Q: What does DFT-r2SCAN give for La3Mg7Ag4 (C2/m, #12)?
A: The energy above hull is 26 meV/atom, the cohesive energy is 2.73 eV/atom, the states at Fermi level is 0.71 per eV per atom, the unenhanced Sommerfeld coefficient is 23.4 mJ/(mol K²) and the density is 4.95 g/cm³.

Q: What does DFT-r2SCAN give for TaVNi (Imma, #74)?
A: The energy above hull is 50 meV/atom, the cohesive energy is 5.94 eV/atom, the states at Fermi level is 1.10 per eV per atom, the unenhanced Sommerfeld coefficient is 7.77 mJ/(mol K²), the density is 11.67 g/cm³ and the formation energy with spin-orbit coupling is -0.183 eV/atom.

Task: estimate the DFT-r2SCAN result for LaPdCu4 (P-6m2, #187).
Answer: energy above hull 34 meV/atom, cohesive energy 4.22 eV/atom, states at Fermi level 0.47 per eV per atom, unenhanced Sommerfeld coefficient 6.72 mJ/(mol K²) and density 8.57 g/cm³

Q: What does DFT-r2SCAN give for PtGa2Al (Cmcm)?
A: The energy above hull is 90 meV/atom, the cohesive energy is 4.26 eV/atom, the states at Fermi level is 0.26 per eV per atom, the unenhanced Sommerfeld coefficient is 2.44 mJ/(mol K²), the density is 9.16 g/cm³ and the formation energy with spin-orbit coupling is -0.514 eV/atom.

Task: estimate the r²SCAN+U result for TlCr(PO4)2 (R-3).
Answer: energy above hull 119 meV/atom, states at Fermi level 0.29 per eV per atom, unenhanced Sommerfeld coefficient 8.3 mJ/(mol K²), density 5.02 g/cm³ and formation energy with spin-orbit coupling -2.032 eV/atom

Q: What does DFT-r2SCAN give for Yb2BiO2(AsO4) (Cmc2_1, #36)?
A: The energy above hull is 165 meV/atom, the cohesive energy is 4.88 eV/atom, the states at Fermi level is 0.63 per eV per atom, the unenhanced Sommerfeld coefficient is 14.8 mJ/(mol K²), the density is 8.13 g/cm³ and the formation energy with spin-orbit coupling is -2.219 eV/atom.

Q: What does DFT-r2SCAN give for SrMg12 (I4/mmm, #139)?
A: The energy above hull is 6 meV/atom, the cohesive energy is 1.75 eV/atom, the states at Fermi level is 0.34 per eV per atom, the unenhanced Sommerfeld coefficient is 10.5 mJ/(mol K²) and the density is 1.95 g/cm³.

Task: estimate the DFT-r2SCAN result for Mg4Co2In5 (P2/m, #10).
Answer: energy above hull 98 meV/atom, cohesive energy 2.58 eV/atom, states at Fermi level 0.41 per eV per atom, unenhanced Sommerfeld coefficient 10.6 mJ/(mol K²) and density 5.88 g/cm³

Q: What does DFT-r2SCAN give for Y4CoPt3 (Pmm2)?
A: The energy above hull is 61 meV/atom, the cohesive energy is 5.78 eV/atom, the states at Fermi level is 0.70 per eV per atom, the unenhanced Sommerfeld coefficient is 13.28 mJ/(mol K²), the density is 9.40 g/cm³ and the formation energy with spin-orbit coupling is -0.980 eV/atom.

Task: estimate the DFT-r2SCAN result for La4YMg5 (P4/mmm, #123).
Answer: energy above hull 4 meV/atom, cohesive energy 2.96 eV/atom, states at Fermi level 1.00 per eV per atom, unenhanced Sommerfeld coefficient 23.7 mJ/(mol K²) and density 4.14 g/cm³

Q: What does DFT-r2SCAN give for YRhSi (P4/nmm, #129)?
A: The energy above hull is 43 meV/atom, the cohesive energy is 5.81 eV/atom, the states at Fermi level is 0.42 per eV per atom, the unenhanced Sommerfeld coefficient is 2.97 mJ/(mol K²) and the density is 6.47 g/cm³.

Task: estimate the DFT-r2SCAN result for Pt2HfIn (P6_3/mmc, #194).
Answer: energy above hull 50 meV/atom, cohesive energy 5.96 eV/atom, states at Fermi level 0.46 per eV per atom, unenhanced Sommerfeld coefficient 4.36 mJ/(mol K²), density 15.33 g/cm³ and formation energy with spin-orbit coupling -0.912 eV/atom

Task: estimate the DFT-r2SCAN result for Ba4GaNb3O12 (Im-3m, #229).
Answer: energy above hull 52 meV/atom, cohesive energy 6.22 eV/atom, states at Fermi level 0.24 per eV per atom, unenhanced Sommerfeld coefficient 11.4 mJ/(mol K²) and density 6.69 g/cm³

Task: estimate the DFT-r2SCAN result for La2TiPd4Sb3 (P-4m2, #115).
Answer: energy above hull 93 meV/atom, cohesive energy 4.59 eV/atom, states at Fermi level 0.41 per eV per atom, unenhanced Sommerfeld coefficient 9.6 mJ/(mol K²), density 8.37 g/cm³ and formation energy with spin-orbit coupling -0.923 eV/atom

Q: What does DFT-r2SCAN give for ZrMnNi6 (P4/mmm)?
A: The energy above hull is 46 meV/atom, the cohesive energy is 4.88 eV/atom, the states at Fermi level is 0.54 per eV per atom, the unenhanced Sommerfeld coefficient is 10.08 mJ/(mol K²) and the density is 8.57 g/cm³.

Task: estimate the DFT-r2SCAN result for Hf5Sn4 (P6_3/mcm, #193).
Answer: energy above hull 0.0 meV/atom, cohesive energy 5.42 eV/atom, states at Fermi level 0.41 per eV per atom, unenhanced Sommerfeld coefficient 8.82 mJ/(mol K²), density 11.69 g/cm³ and formation energy with spin-orbit coupling -0.439 eV/atom

Q: What does r²SCAN+rVV10 give for Sc4MgSb5 (Immm, #71)?
A: The energy above hull is 59 meV/atom, the cohesive energy is 4.19 eV/atom, the states at Fermi level is 0.27 per eV per atom, the unenhanced Sommerfeld coefficient is 6.4 mJ/(mol K²), the density is 5.32 g/cm³ and the formation energy with spin-orbit coupling is -0.931 eV/atom.

Q: What does DFT-r2SCAN give for MnSc3Hf3N8 (R-3m)?
A: The energy above hull is 49 meV/atom, the cohesive energy is 6.63 eV/atom, the states at Fermi level is 0.11 per eV per atom, the unenhanced Sommerfeld coefficient is 4.1 mJ/(mol K²), the density is 7.93 g/cm³ and the formation energy with spin-orbit coupling is -1.782 eV/atom.

Q: What does DFT-r2SCAN give for Ce2GdPt3Pb3 (Amm2)?
A: The energy above hull is 4 meV/atom, the cohesive energy is 5.10 eV/atom, the states at Fermi level is 0.41 per eV per atom, the unenhanced Sommerfeld coefficient is 8.64 mJ/(mol K²), the density is 12.69 g/cm³ and the formation energy with spin-orbit coupling is -0.919 eV/atom.

Q: What does DFT-r2SCAN give for La2CoRh (Amm2, #38)?
A: The energy above hull is 133 meV/atom, the cohesive energy is 4.84 eV/atom, the states at Fermi level is 0.56 per eV per atom, the unenhanced Sommerfeld coefficient is 5.28 mJ/(mol K²) and the density is 7.56 g/cm³.

Task: estimate the DFT-r2SCAN result for Ba2Pd4InGe3 (P-4m2, #115).
Answer: energy above hull 47 meV/atom, cohesive energy 4.12 eV/atom, states at Fermi level 0.66 per eV per atom, unenhanced Sommerfeld coefficient 15.5 mJ/(mol K²) and density 7.86 g/cm³

Q: What does DFT-r2SCAN give for NiIr2S4 (Fd-3m)?
A: The energy above hull is 18 meV/atom, the cohesive energy is 4.87 eV/atom, the states at Fermi level is 0.44 per eV per atom, the unenhanced Sommerfeld coefficient is 7.21 mJ/(mol K²), the density is 8.14 g/cm³ and the formation energy with spin-orbit coupling is -0.484 eV/atom.

Task: estimate the DFT-r2SCAN result for Ba2Pd6ZnBi (C2/m, #12).
Answer: energy above hull 85 meV/atom, cohesive energy 3.77 eV/atom, states at Fermi level 0.43 per eV per atom, unenhanced Sommerfeld coefficient 10.2 mJ/(mol K²), density 8.42 g/cm³ and formation energy with spin-orbit coupling -0.513 eV/atom

Q: What does DFT-r2SCAN give for Zr4In5Ga2 (P2/m, #10)?
A: The energy above hull is 61 meV/atom, the cohesive energy is 4.11 eV/atom, the states at Fermi level is 0.48 per eV per atom, the unenhanced Sommerfeld coefficient is 12.4 mJ/(mol K²) and the density is 7.73 g/cm³.